Computed values

MoC$_3$OS$_2$Cl$_7$ (#7) was studied in r²SCAN+U+rVV10, where its VBM offset between the two spin channels equals 0.41 eV and its E$_{CBM}$(opposite spin) − E$_{CBM}$ equals 0.00 eV.